Computed values

Calculations on hexagonal WS2 (0001)/trigonal CaMg2Bi2 (0001) with r2SCAN+rVV10 yield a work of separation of 0.39 J/m² and a shortest distance across of 2.78 Å. Calculations on BaAu2BiSb (P4/nmm, no. 129) with r2SCAN+rVV10 yield a reflectance (450 nm) of 49 %, a reflectance (550 nm) of 50 %, a reflectance (633 nm) of 50 % and a reflectance (650 nm) of 50 %. Calculations on YbGeTe3 (P-31m, no. 162) with r2SCAN+rVV10 yield a mean Bader charge (Yb) of 1.60 e, a mean Bader charge (Ge) of 0.34 e and a mean Bader charge (Te) of -0.65 e. With GAM, we obtain for CsKCd2Cl4Br2 (I4/mmm) a mean electronic relative permittivity of 3.265, a long-wavelength refractive index (mean over directions) of 1.807 and a birefringence (extraordinary less ordinary index) of 0.069. With DFT-HSE06, we obtain for a neutral Nb vacancy in VNbO4 (Pmma) (24-atom cell) a density of states within about 0.4 eV of the Fermi level of 0.030 states/eV per atom, a spin polarisation near the Fermi level of 99.21 %, a net spin moment of the cell of 3 μB and a largest spin moment on one atom of 0.870 μB. Calculations on V8Ge2C3N3 (P-3m1, no. 164) with DFT-r2SCAN yield a volume of 10.4 Å³ per atom. Calculations on CaIrZnGe2 (I-4m2, no. 119) with DFT-r2SCAN yield a states at Fermi level with spin-orbit coupling of 0.49 per eV per atom. Calculations on PdI2Br (Pmmn, no. 59) with r2SCAN+rVV10 yield a states at the Fermi level per eV per atom of its element (Pd 4d) of 0.64, a states at the Fermi level per eV per atom of its element (I 5p) of 0.91 and a states at the Fermi level per eV per atom of its element (Br 4p) of 0.39. With DFT-HSE06, we obtain for a Ga monovacancy in monoclinic gallium sesquioxide (remark: v_Ga(+1) can rearrange into a lower defect; the host may rearrange around v_Ga(+1); v_Ga can rearrange into a lower defect) a transition level above valence band (+1/-1) of 1.54 eV and a transition level below conduction band (+1/-1) of 2.64 eV. With PBEsol + SOC, we obtain for Sr2Au3ZnGe4 (P-4m2) a superconducting gap of 0.21 meV, a gap spread of 23 %, a London penetration depth of 56 nm, a coherence length of 410 nm, a Sommerfeld coefficient with phonon enhancement of 14 mJ/(K² mol of formula units) and a states of both spins at Fermi level of 0.37 per eV per atom. Calculations on NaCuCoO4 (P2/m) with r2SCAN+U yield a formation energy of -1.07 eV per atom. With r2SCAN + SOC, we obtain for electrons in Cu2ZnSnTeSe3 (Cm) (remark: The undoped crystal's own electrons and holes change the coefficient by 10 μV/K or more up to 10¹⁹ per cm³ at 300 K, up to 10¹⁹ at 600 K and up to 10²⁰ at 900 K, and the second set's often at heavier doping and lower temperature too. Those values hang on the overlap, and on giving electrons and holes the same relaxation time. r2SCAN can close a real gap. HSE06 gives these bands a gap of 0.48 eV) a highest power factor over relaxation time (300 K) of 3.1 ×10¹⁰ W/(m K² s), a highest power factor over relaxation time (600 K) of 11 ×10¹⁰ W/(m K² s) and a highest power factor over relaxation time (900 K) of 20 ×10¹⁰ W/(m K² s).